{"compound": "monoclinic HfSnS₄", "space_group": "P2₁/m", "method": "SevenNet-0+D3(BJ) (machine-learned potential)", "unit cell volume [Å³]": 261.3, "number of formula units Z": 2}
{"compound": "orthorhombic ordered In₀.₂Ga₀.₈P₀.₆Sb₀.₄", "space_group": "Imm2", "method": "DFT (PBEsol)", "unit-cell volume [Å³]": 485.9, "number of atoms in the cell": 20}
{"compound": "gamma-CuI", "method": "MACE-MPA-0 (a learned potential that was trained on PBE), at its own relaxed structure and not DFT's", "cell volume V (Z = 4) [Å³]": 225.3}
{"compound": "monoclinic Nb₂ZrPdSi₄", "space_group": "Pm", "method": "PET-OMat-S (machine-learned potential)", "unit cell volume [Å³]": 129.2, "number of formula units Z": 1}
{"compound": "tetragonal Zr₂Pd₂InP", "space_group": "I4̄2d", "method": "DFT-LDA", "volume of the unit cell (24 atoms) [Å³]": 451.7}
{"compound": "Pt3Fe", "space_group": "Cmmm", "method": "PET-OMat-S (machine-learned potential)", "cell volume V (8 atoms) [Å³]": 119.2}
{"compound": "monoclinic LuGaO₃", "space_group": "C2/m", "method": "SevenNet-0 (machine-learned potential)", "cell volume (Z = 4) [Å³]": 263.4, "volume per atom [Å³]": 13.17}
{"compound": "trigonal TiWCrC₃", "space_group": "P3m1", "method": "N12", "unit cell volume [Å³]": 55.84, "number of formula units Z": 1}
{"compound": "tetragonal YFeGa₃", "space_group": "P4/mmm", "method": "DFT (PBE)", "unit cell volume [Å³]": 257.6, "number of formula units Z": 3, "volume per atom [Å³]": 17.17}
{"compound": "trigonal CuSc₂AlO₅", "space_group": "P3m1", "method": "rev-vdW-DF2", "volume of the unit cell [Å³]": 105.3, "number of atoms in the cell": 9, "volume per atom [Å³]": 11.70}
{"compound": "WCuAl", "space_group": "P3112", "method": "SevenNet-l3i5 (machine-learned potential)", "unit-cell volume [Å³]": 129.3, "number of atoms in the cell": 9}
{"compound": "monoclinic Cs₂KRbAu₂P₂", "space_group": "Pm", "method": "hybrid DFT (HSE06)", "unit cell volume [Å³]": 266.9, "number of formula units Z": 1}
{"compound": "orthorhombic Gd₃Pd₂SiAs₂", "space_group": "Cmcm", "method": "PBE+U", "conventional cell volume (Z = 4) [Å³]": 674.9, "volume per atom [Å³]": 21.09}
{"compound": "Ga3PNSb", "space_group": "Imm2", "method": "PBE+D4", "unit cell volume [Å³]": 232.8, "number of atoms in the cell": 12}
{"compound": "monoclinic SrSn₅Te₆", "space_group": "C2/m", "method": "DFT (r2SCAN)", "cell volume V (Z = 2) [Å³]": 803.0}
{"compound": "monoclinic BeCdHgTe₃", "space_group": "Cm", "method": "hybrid DFT (HSE06)", "unit-cell volume [Å³]": 364.6, "number of formula units Z": 2, "volume per atom [Å³]": 30.38}